Computed values

With GGA-PBE, we obtain for Y2Hf5O13 (space group #5) a computed lowest direct bandgap of 4.15 eV.
Calculations on KH2PO4 (space group #108) with r2SCAN+rVV10 yield a magnetic moment per atom of 0.0 μ_B/atom.
With r2SCAN+rVV10, we obtain for LuCoGaH2 (space group #187) a ρ_calc of 9.04 g/cm³, a formation energy with respect to competing phases of 143 meV atom⁻¹, an E_coh of 3.88 eV per atom and a total DOS at the Fermi energy of 0.36 per eV per atom.
With r²SCAN, we obtain for Ba7Ir12B12 (space group #166) (remark: the magnetic order is undecided) a magnetic moment per atom of 0.0 μ_B/atom.
With r2SCAN+rVV10, we obtain for Al2GeS4 (space group #164) a heat of formation of -0.9 eV per atom.
With vdW-DF-cx, we obtain for BiClF2 (space group #8) a stabilisation energy of the polar phase relative to the non-polar reference of 116.8 meV atom⁻¹ and a polarisation reversal barrier of 116.8 meV atom⁻¹.
With GGA-PBE, we obtain for Cs2SrVI6 (space group P21/c) a ρ_calc of 4.32 g/cm³, a formation energy with respect to competing phases of 54 meV atom⁻¹ and an E_coh of 2.89 eV per atom.
Calculations on MnPdF4 (space group #65) with r2SCAN+U yield a magnetic polarization J of 0.43 T.